* Ba₈BiP₄ (space group C2/m, #12): r2SCAN+rVV10 Poisson ratio 0.35, density 3.80 g/cm³, hydrostatic bulk modulus 17.1 GPa